First-principles data

Compound, Space group, System, Functional, Remark, Result
Ti2Si2WC5, P3m1, -, HSE12s, -, theoretical Eg 0.00 eV
InScAg2O4, P-3m1, antisite indium on the silver sublattice (In_Ag), r²SCAN with HSE06 band edges, further charges may be stable, "zero-phonon line for electron capture in charge state +2 1.11 eV; reorganization energy for electron capture by the q = +2 defect 0.38 eV; mean phonon energy of the q → q − 1 electron-capture transition with q = +2 64 meV; classical barrier for nonradiative electron capture in the +2 charge state 0.36 eV; Eem (radiative e⁻ capture, initial charge +2) 0.73 eV; spectral width of the emission at T = 300 K (e⁻ capture, initial q = +2) 0.40 eV"
Cs2UBr6Cl, R-3, -, r²SCAN+U, -, U magnetic moment 1.32 Bohr magnetons; Br magnetic moment -0.06 Bohr magnetons; Cl magnetic moment -0.07 Bohr magnetons
CoNbSi, F-43m, -, GGA-PBEsol, -, Δn (ne − no) 0.000
Y3Au2In3, P-62m, -, r2SCAN meta-GGA, -, DOS at EF with SOC 0.45 per eV per atom
Ac2O2Te, I4/mmm, -, r²SCAN shifted to the HSE06 gap, -, refractive index n (λ → ∞) 2.36; ion-clamped dielectric constant 5.58; index of refraction at 589 nm 2.50; long-wavelength birefringence 0.105; birefringence Δn at 589 nm 0.159; reciprocal dispersive power 13
WNbBa2N5, Cmc21, at 600 K, r2SCAN meta-GGA, -, lattice component of thermal conductivity (κl) 1.9 W/m-K; phonon thermal conductivity of the isotopically pure crystal 1.9 W/m-K; κph with boundary scattering for 100 nm grains 1.6 W/m-K; phononic thermal diffusivity 0.82 mm²/s; constant-volume heat capacity 2.27 MJ/(m³ K); heat-capacity-weighted anharmonic linewidth-to-frequency ratio in percent 5.1
CuPt12Fe3, P4/mmm, -, DFT-LDA, not the ground state, density of states within about 0.4 eV of the Fermi energy 1.014 states/eV per atom; spin polarization ratio near the Fermi energy -28.64 %; largest single-site spin moment (m_max) 3.221 Bohr magnetons
C, Fd-3m, C 1s core level, HSE06 hybrid DFT, -, BE relative to the VBM 283.74 eV
Nb2Ta3, I4/mmm, -, r2SCAN meta-GGA, -, "intermediate principal plasma energy normalized to the largest 1; planar-surface αs 32 %; T_vis (daylight, 200 nm thick film) 0.00 %; plasmonic quality factor −ε1/ε2 at 555 nm 0.00; reflectance R at λ = 555 nm 42 %; reflectance difference between polarizations at 555 nm 0 points"
UBaRbO4, I4mm, -, r²SCAN+U, -, minimum U–O interatomic distance 2.05 angstrom; minimum Ba–O interatomic distance 2.65 angstrom; minimum Rb–O interatomic distance 2.72 angstrom
SnPb2F8, C2/m, -, r2SCAN meta-GGA, -, E_above_hull 0.0 meV per atom; energy of cohesion 4.11 eV/atom; D_calc 6.20 g/cm3; SOC-corrected formation energy -2.590 eV/atom
CuS2O5, C2/c, -, HSE06 hybrid DFT, -, largest unsigned sphere-projected magnetic moment among copper sites 0.72 Bohr magnetons
TiAu2, I4/mmm, -0.75% biaxial strain in the (110) plane, SOGGA, -, density of states within about 0.2 eV of the Fermi energy 0.614 states/eV per atom; average band velocity magnitude at EF 1.935 10⁵ m/s; spin polarization ratio near the Fermi energy 24.84 %; largest single-site spin moment (m_max) 0.190 Bohr magnetons; strain-induced change in total energy 2.552 meV per atom; avg. in-plane stress (+ = tension) -3.211 GPa
Ag2BaSiSe4, I-42m, -, r2SCAN meta-GGA, -, ordinary index of refraction no (E ⊥ c) 2.653; refractive index for light polarized along the c axis 2.412
CaYMg14, P4/mmm, -, r2SCAN meta-GGA, -, Im ε_inter at ħω = 0.5 eV 111; Im ε_inter at ħω = 0.75 eV 103; Im ε_inter at ħω = 1 eV 77; Im ε_inter at ħω = 1.25 eV 40; Im ε_inter at ħω = 1.5 eV 25; Im ε_inter at ħω = 2 eV 13